DFT results

C4H7CdN3O6S [P-1] | r2SCAN+rVV10 | principal component of the electric field gradient at the cadmium site: -5.55 ×10²¹ V/m² | EFG asymmetry parameter η at the Cd site: 0.83 | principal component of the electric field gradient at the sulfur site: 23.0 ×10²¹ V/m² | EFG asymmetry parameter η at the S site: 0.64 | absolute value of eQV_zz/h at the sulfur nucleus: 38.5 MHz | highest nuclear quadrupole resonance frequency of sulfur: 20.5 MHz
C9H10N4O2S [P-1] | r2SCAN+rVV10 | principal component of the electric field gradient at the sulfur site: 20.1 ×10²¹ V/m² | EFG asymmetry parameter η at the S site: 0.99 | absolute value of eQV_zz/h at the sulfur nucleus: 33.7 MHz | highest nuclear quadrupole resonance frequency of sulfur: 19.4 MHz
orthorhombic Y(CO3)(OH) | r2SCAN | principal component of the electric field gradient at the carbon site: 3.06 ×10²¹ V/m² | EFG asymmetry parameter η at the C site: 0.08
YCoSi [P4/nmm] | r2SCAN | principal component of the electric field gradient at the silicon site: 0.68 ×10²¹ V/m² | EFG asymmetry parameter η at the Si site: 0.28
CaPdGa5 [#123] | r2SCAN | principal component of the electric field gradient at the calcium site: -0.14 ×10²¹ V/m² | EFG asymmetry parameter η at the Ca site: 0.00 | absolute value of eQV_zz/h at the calcium nucleus: 0.135 MHz | highest nuclear quadrupole resonance frequency of calcium: 0.029 MHz
Y2Cu2In [#127] | r2SCAN | principal component of the electric field gradient at the indium site: 9.48 ×10²¹ V/m² | EFG asymmetry parameter η at the In site: 0.00 | absolute value of eQV_zz/h at the indium nucleus: 177 MHz | highest nuclear quadrupole resonance frequency of indium: 29.5 MHz
C8H16Cu4I4S4 [#85] | r2SCAN+rVV10 | principal component of the electric field gradient at the copper site: -4.32 ×10²¹ V/m² | EFG asymmetry parameter η at the Cu site: 0.97 | absolute value of eQV_zz/h at the copper nucleus: 23.0 MHz | highest nuclear quadrupole resonance frequency of copper: 13.2 MHz | principal component of the electric field gradient at the sulfur site: -21.9 ×10²¹ V/m² | EFG asymmetry parameter η at the S site: 0.65
Sr2MgNpO6 [P21/c] | r2SCAN+U | principal component of the electric field gradient at the strontium site: -4.28 ×10²¹ V/m² | EFG asymmetry parameter η at the Sr site: 0.55 | absolute value of eQV_zz/h at the strontium nucleus: 31.6 MHz | highest nuclear quadrupole resonance frequency of strontium: 5.13 MHz | principal component of the electric field gradient at the magnesium site: 0.113 ×10²¹ V/m² | EFG asymmetry parameter η at the Mg site: 0.31
Ca3AlSi3 [#12] | r2SCAN | principal component of the electric field gradient at the aluminum site: 0.32 ×10²¹ V/m² | EFG asymmetry parameter η at the Al site: 0.56 | absolute value of eQV_zz/h at the aluminum nucleus: 1.13 MHz | highest nuclear quadrupole resonance frequency of aluminum: 0.321 MHz
LaMgAuSi2 [#119] | r2SCAN | principal component of the electric field gradient at the lanthanum site: 4.27 ×10²¹ V/m² | EFG asymmetry parameter η at the La site: 0.00 | absolute value of eQV_zz/h at the lanthanum nucleus: 21.2 MHz | highest nuclear quadrupole resonance frequency of lanthanum: 4.55 MHz | principal component of the electric field gradient at the magnesium site: -0.93 ×10²¹ V/m² | EFG asymmetry parameter η at the Mg site: 0.00
Bi2Po2S [#166] | r2SCAN+rVV10 | principal component of the electric field gradient at the sulfur site: -0.53 ×10²¹ V/m² | EFG asymmetry parameter η at the S site: 0.00 | absolute value of eQV_zz/h at the sulfur nucleus: 0.898 MHz | highest nuclear quadrupole resonance frequency of sulfur: 0.449 MHz
La2NiCu3Sn4 [#115] | r2SCAN | principal component of the electric field gradient at the lanthanum site: 3.44 ×10²¹ V/m² | EFG asymmetry parameter η at the La site: 0.39 | absolute value of eQV_zz/h at the lanthanum nucleus: 17.1 MHz | highest nuclear quadrupole resonance frequency of lanthanum: 3.61 MHz | principal component of the electric field gradient at the nickel site: -0.79 ×10²¹ V/m² | EFG asymmetry parameter η at the Ni site: 0.00
CaBiF5 [#15] | r2SCAN | principal component of the electric field gradient at the calcium site: -3.68 ×10²¹ V/m² | EFG asymmetry parameter η at the Ca site: 0.34 | absolute value of eQV_zz/h at the calcium nucleus: 3.63 MHz | highest nuclear quadrupole resonance frequency of calcium: 0.770 MHz | principal component of the electric field gradient at the bismuth site: 25.2 ×10²¹ V/m² | EFG asymmetry parameter η at the Bi site: 0.44
KAg2SbSe4 [#121] | r2SCAN+rVV10 | principal component of the electric field gradient at the antimony site: 1.62 ×10²¹ V/m² | EFG asymmetry parameter η at the Sb site: 0.00 | absolute value of eQV_zz/h at the antimony nucleus: 21.2 MHz | highest nuclear quadrupole resonance frequency of antimony: 6.37 MHz | principal component of the electric field gradient at the selenium site: 41.3 ×10²¹ V/m² | EFG asymmetry parameter η at the Se site: 0.56
Pt2AgIn4 [#166] | r2SCAN | principal component of the electric field gradient at the silver site: -15.4 ×10²¹ V/m² | EFG asymmetry parameter η at the Ag site: 0.00
AgCrMo2O8 [#164] | r2SCAN+U | principal component of the electric field gradient at the molybdenum site: 1.34 ×10²¹ V/m² | EFG asymmetry parameter η at the Mo site: 0.03 | absolute value of eQV_zz/h at the molybdenum nucleus: 0.715 MHz | highest nuclear quadrupole resonance frequency of molybdenum: 0.214 MHz
C10H20ClNO3 [#9] | r2SCAN+rVV10 | principal component of the electric field gradient at the nitrogen site: -0.43 ×10²¹ V/m² | EFG asymmetry parameter η at the N site: 0.66 | absolute value of eQV_zz/h at the nitrogen nucleus: 0.215 MHz | highest nuclear quadrupole resonance frequency of nitrogen: 0.197 MHz | principal component of the electric field gradient at the chlorine site: -2.66 ×10²¹ V/m² | EFG asymmetry parameter η at the Cl site: 0.62
SrSn(AsO4)2 [#147] | r2SCAN | principal component of the electric field gradient at the strontium site: 1.69 ×10²¹ V/m² | EFG asymmetry parameter η at the Sr site: 0.00 | absolute value of eQV_zz/h at the strontium nucleus: 12.5 MHz | highest nuclear quadrupole resonance frequency of strontium: 2.08 MHz | principal component of the electric field gradient at the tin site: -4.75 ×10²¹ V/m² | EFG asymmetry parameter η at the Sn site: 0.00
ThPd2Ge2 [#139] | r2SCAN | principal component of the electric field gradient at the thorium site: -2.20 ×10²¹ V/m² | EFG asymmetry parameter η at the Th site: 0.00 | absolute value of eQV_zz/h at the thorium nucleus: 166 MHz | highest nuclear quadrupole resonance frequency of thorium: 49.7 MHz | principal component of the electric field gradient at the palladium site: 0.64 ×10²¹ V/m² | EFG asymmetry parameter η at the Pd site: 0.00
PbNbS2 [#194] | r2SCAN | principal component of the electric field gradient at the sulfur site: 0.79 ×10²¹ V/m² | EFG asymmetry parameter η at the S site: 0.00 | absolute value of eQV_zz/h at the sulfur nucleus: 1.33 MHz | highest nuclear quadrupole resonance frequency of sulfur: 0.664 MHz
HfPdAs [#189] | r2SCAN | principal component of the electric field gradient at the hafnium site: -10.6 ×10²¹ V/m² | EFG asymmetry parameter η at the Hf site: 0.01 | absolute value of eQV_zz/h at the hafnium nucleus: 863 MHz | highest nuclear quadrupole resonance frequency of hafnium: 185 MHz
ordered YSb0.8P0.2 [#139] | r2SCAN+rVV10 | principal component of the electric field gradient at the phosphorus site: -2.35 ×10²¹ V/m² | EFG asymmetry parameter η at the P site: 0.00
Pt2CoGe [#69] | r2SCAN | principal component of the electric field gradient at the cobalt site: 1.05 ×10²¹ V/m² | absolute value of eQV_zz/h at the cobalt nucleus: 10.7 MHz | highest nuclear quadrupole resonance frequency of cobalt: 2.26 MHz | principal component of the electric field gradient at the germanium site: -5.06 ×10²¹ V/m² | EFG asymmetry parameter η at the Ge site: 0.64
Ba2SrPd9 [R-3m] | r2SCAN | principal component of the electric field gradient at the barium site: -0.04 ×10²¹ V/m² | EFG asymmetry parameter η at the Ba site: 0.00 | absolute value of eQV_zz/h at the barium nucleus: 0.229 MHz | highest nuclear quadrupole resonance frequency of barium: 0.114 MHz | principal component of the electric field gradient at the strontium site: 7.56 ×10²¹ V/m² | EFG asymmetry parameter η at the Sr site: 0.00
LaTiAsO [P4/nmm] | r2SCAN | principal component of the electric field gradient at the oxygen site: 0.71 ×10²¹ V/m² | EFG asymmetry parameter η at the O site: 0.00 | absolute value of eQV_zz/h at the oxygen nucleus: 0.438 MHz | highest nuclear quadrupole resonance frequency of oxygen: 0.131 MHz
AlTa4S8 [#194] | r2SCAN | principal component of the electric field gradient at the aluminum site: -0.81 ×10²¹ V/m² | EFG asymmetry parameter η at the Al site: 0.00 | absolute value of eQV_zz/h at the aluminum nucleus: 2.87 MHz | highest nuclear quadrupole resonance frequency of aluminum: 0.861 MHz
NiCo3Cr8S16 [R3m] | r2SCAN | principal component of the electric field gradient at the nickel site: -5.24 ×10²¹ V/m² | EFG asymmetry parameter η at the Ni site: 0.00 | absolute value of eQV_zz/h at the nickel nucleus: 20.5 MHz | highest nuclear quadrupole resonance frequency of nickel: 10.3 MHz
SrAg4Au [#216] | r2SCAN | principal component of the electric field gradient at the strontium site: 0.00 ×10²¹ V/m² | principal component of the electric field gradient at the silver site: -11.5 ×10²¹ V/m² | EFG asymmetry parameter η at the Ag site: 0.00 | principal component of the electric field gradient at the gold site: 0.00 ×10²¹ V/m²
Ca3MgGa2 [#123] | r2SCAN | principal component of the electric field gradient at the magnesium site: 0.13 ×10²¹ V/m² | EFG asymmetry parameter η at the Mg site: 0.00 | absolute value of eQV_zz/h at the magnesium nucleus: 0.636 MHz | highest nuclear quadrupole resonance frequency of magnesium: 0.191 MHz | principal component of the electric field gradient at the gallium site: -1.34 ×10²¹ V/m² | EFG asymmetry parameter η at the Ga site: 0.00
Cu6NbVSe8 [#111] | r2SCAN | principal component of the electric field gradient at the niobium site: 0.32 ×10²¹ V/m² | EFG asymmetry parameter η at the Nb site: 0.00 | absolute value of eQV_zz/h at the niobium nucleus: 2.48 MHz | highest nuclear quadrupole resonance frequency of niobium: 0.413 MHz | principal component of the electric field gradient at the vanadium site: -0.187 ×10²¹ V/m² | EFG asymmetry parameter η at the V site: 0.00
SrVN2 [P21/c] | r2SCAN | principal component of the electric field gradient at the strontium site: -8.14 ×10²¹ V/m² | EFG asymmetry parameter η at the Sr site: 0.31 | absolute value of eQV_zz/h at the strontium nucleus: 60.0 MHz | highest nuclear quadrupole resonance frequency of strontium: 9.93 MHz | principal component of the electric field gradient at the vanadium site: -6.46 ×10²¹ V/m² | EFG asymmetry parameter η at the V site: 0.94
RbZn2MnCl8 [P-1] | r2SCAN+U+rVV10 | principal component of the electric field gradient at the rubidium site: 3.18 ×10²¹ V/m² | EFG asymmetry parameter η at the Rb site: 0.15 | absolute value of eQV_zz/h at the rubidium nucleus: 10.3 MHz | highest nuclear quadrupole resonance frequency of rubidium: 5.15 MHz | principal component of the electric field gradient at the zinc site: -4.68 ×10²¹ V/m² | EFG asymmetry parameter η at the Zn site: 0.51